Calculated properties

r²SCAN predicts that Ti2NbIr5 (Pbam, #55) has an average interband ε₂ between 800 and 2500 nm of 50.
r²SCAN gives Ti5Fe3 (P4/mmm, #123) an average interband ε₂ between 800 and 2500 nm of 31.
r²SCAN gives Y2Ni3ZnSi4 (P-4m2, #115) an average interband ε₂ between 800 and 2500 nm of 25.
r²SCAN predicts that Mg3Pd12Sb (P4/mmm, #123) has an average interband ε₂ between 800 and 2500 nm of 49.
r²SCAN gives Hf2AuC (Cmcm, #63) an average interband ε₂ between 800 and 2500 nm of 30.
r²SCAN gives ordered Zr0.5Ti0.5Al (P4/mmm, #123) an average interband ε₂ between 800 and 2500 nm of 29.
r²SCAN predicts that MoNi4Pd3 (I4/mmm, #139) has an average interband ε₂ between 800 and 2500 nm of 82.
r²SCAN gives BaAgAu2Zn (I-4m2, #119) an average interband ε₂ between 800 and 2500 nm of 29.
r²SCAN gives ordered LaNiIn0.5Al0.5 (Cm, #8) an average interband ε₂ between 800 and 2500 nm of 32.
r²SCAN predicts that ZrGe2 (Cmcm, #63) has an average interband ε₂ between 800 and 2500 nm of 34.
r²SCAN gives SrHgCd (P-6m2, #187) an average interband ε₂ between 800 and 2500 nm of 28.
r²SCAN gives CaAu5Al (I-4m2, #119) an average interband ε₂ between 800 and 2500 nm of 39.
r²SCAN gives Sr2PdGe2 (C2/m, #12) an average interband ε₂ between 800 and 2500 nm of 17.
r²SCAN gives ordered Zr0.5Ti0.5Pt3 (P63/mmc, #194) an average interband ε₂ between 800 and 2500 nm of 32.
r²SCAN gives SrCu2As2 (P4/nmm) an average interband ε₂ between 800 and 2500 nm of 17.
r²SCAN gives FeNi3P2 (Ibam, #72) an average interband ε₂ between 800 and 2500 nm of 37.
r²SCAN gives SrNi4Sn6 (I-42m, #121) an average interband ε₂ between 800 and 2500 nm of 33.
r²SCAN predicts that Ta2WSi6 (C222, #21) has an average interband ε₂ between 800 and 2500 nm of 19.
r²SCAN predicts that LaAu10Al2 (Fmmm, #69) has an average interband ε₂ between 800 and 2500 nm of 54.
r²SCAN gives ordered RhIn0.5Ga0.5 (P4/mmm, #123) an average interband ε₂ between 800 and 2500 nm of 19.
r²SCAN predicts that Sc6Ru5Ga (Immm, #71) has an average interband ε₂ between 800 and 2500 nm of 45.
r²SCAN gives Ir2ZnGe (P4/mmm, #123) an average interband ε₂ between 800 and 2500 nm of 23.
r²SCAN predicts that Ni3CuAl4 (P4/mmm, #123) has an average interband ε₂ between 800 and 2500 nm of 13.
r²SCAN gives Zr5Sn4 (P63/mcm, #193) an average interband ε₂ between 800 and 2500 nm of 27.